With r2SCAN+rVV10, we obtain for Ba3Te2 (R-3m) a magnetisation of 0.002 T and a spin polarisation at Fermi level of 6 %.

With r2SCAN+U, we obtain for Na3Sc3VO8 (R-3m) a magnetisation of 0.064 T.

With r²SCAN, we obtain for Sr2TiIrO6 (No. 12) a magnetisation of 0.097 T and a spin polarisation at Fermi level of -92 %.

With r²SCAN, we obtain for TaNi4Pt (No. 216) a magnetisation of 0.14 T and a spin polarisation at Fermi level of -13 %.

Calculations on FeAuTe4 (No. 12) with r2SCAN+rVV10 yield a magnetisation of 0.20 T and a spin polarisation at Fermi level of 13 %.

With r²SCAN, we obtain for Li4CeP2 (R-3m) a magnetisation of 0.14 T and a spin polarisation at Fermi level of 4 %.

With r²SCAN, we obtain for CeRh3B (Pm-3m) a magnetisation of 0.027 T and a spin polarisation at Fermi level of 87 %.

With r²SCAN, we obtain for RbEuPO4 (No. 62) a magnetisation of 0.79 T.